Simulation summary

Formula & Symmetry & Theory & Result \\
\hline
Co$_{2}$ZnGe$_{2}$ & P$\bar{3}$m1 & TM & volume of the conventional unit cell 65.24 Å³; number of atoms in the cell 5; volume per atom 13.05 Å³ \\
PrRuGe & P4/nmm & r²SCAN & volume of the unit cell 129.4 Å³; number of atoms in the cell 6 \\